Simulation summary

* Si, complex formed by Zn at a substitutional site and Al at a substitutional site: HSE total magnetisation (charge state 0) 1 Bohr magnetons, total magnetisation (charge state -1) 0 Bohr magnetons
* ordered Hf0.5Zr0.5O2 (#7), complex formed by substitutional Y on the Zr site and substitutional Al on the Zr site, ordered alloy: HSE (remark: the host may rearrange around Al_Zr–Y_Zr(+1)) total magnetisation (charge state +1) 1 Bohr magnetons
* m-HfO2, vacant Hf site: HSE (remark: v_Hf(-4) may not be converged) total magnetisation (charge state -4) 0 Bohr magnetons
* AlN, substitutional C on the N site: HSE total magnetisation (charge state +1) 2 Bohr magnetons, total magnetisation (charge state 0) 1 Bohr magnetons, total magnetisation (charge state -1) 0 Bohr magnetons
* zinc-blende Si0.5Ge0.5, complex formed by the H interstitial and a vacant Ge site, ordered alloy: HSE (remark: v_Ge–H_i(0) can rearrange into a lower defect) total magnetisation (charge state 0) 1 Bohr magnetons
* β-Ga2O3 (#12), complex formed by substitutional Hf on the Ga site and substitutional Ge on the Ga site: HSE total magnetisation (charge state +2) 0 Bohr magnetons